Crystal	Symmetry	Case	Method	Remark	Conduction-band effective mass [m₀]
Mo1 Se1 Te1	Cm	-1.5% (100) biaxial strain, out-of-plane dimension fixed	r2SCAN+rVV10	doubtful	0.52
sodium rhodium sulfide NaRhS2	P-3m1	-	PBEsol	-	0.36
cesium lanthanum cobalt iodide Cs2La10Co2I17	C2/m	-	r2SCAN+rVV10	-	2.50
barium tin sulfide BaSnS3	Pnma	-	r2SCAN+rVV10	-	0.76
MgCd2Zn3Te6	P3m1	-	LDA	-	0.08
FeNb2S6	Cm	+1.6% uniaxial strain along [010]	r2SCAN+rVV10	doubtful	0.53
CdH2Se2O8	P21/c	-	r2SCAN	-	0.51
thallium mercury iodide TlHgI	P4/nmm	-	r2SCAN+rVV10	-	0.19